Calculated properties

compound; space group; functional; result
Ni-Rh-Pt compound Ni3RhPt4; I4/mmm; SevenNet-l3i5 (machine-learned potential); "conventional cell volume 221.4 Å³; number of atoms in the cell 16; volume per atom 13.84 Å³"
Bi2GeSe2Te2; Imm2; PET-OMat-S (machine-learned potential); "conventional cell volume 454.5 Å³; number of atoms in the cell 14"